First-principles data

r2SCANh run on monoclinic Cr1 F2 (No. 14) finished: unit-cell volume (Z = 2) = 77.82 Å³, volume per atom = 12.97 Å³